We ran r²SCAN with HSE06's shift on non-crystalline indium-arsenic-tellurium (20 at.% In, 9 at.% As and 71 at.% Te) (remark: a learned potential made the glass) and found that its optical constant n at 1550 nm is 4.285.
We ran r²SCAN with HSE06's shift on non-crystalline germanium-arsenic-selenium-sulfur (27 at.% Ge, 31 at.% As, 15 at.% Se and 27 at.% S) (remark: a learned potential made the glass) and found that its optical constant n at 1550 nm is 2.970.
We ran r²SCAN with HSE06's shift on non-crystalline germanium-tellurium-selenium (38 at.% Ge, 34 at.% Te and 28 at.% Se) (remark: a learned potential made the glass) and found that its optical constant n at 1550 nm is 3.563.
We ran r²SCAN with HSE06's shift on non-crystalline gallium-germanium-tellurium (22 at.% Ga, 5 at.% Ge and 73 at.% Te) (remark: a learned potential made the glass) and found that its optical constant n at 1550 nm is 4.103.